{"formula": "vanadium sulfide (V9S8)", "sg": "P1", "xc": "r2SCAN", "first moment of the normalized vanadium partial phonon density of states [cm-1]": 227, "first moment of the normalized sulfur partial phonon density of states [cm-1]": 274}
{"formula": "Cr3O4", "sg": "I41/amd", "xc": "r2SCAN+U", "first moment of the normalized chromium partial phonon density of states [cm-1]": 275, "first moment of the normalized oxygen partial phonon density of states [cm-1]": 474}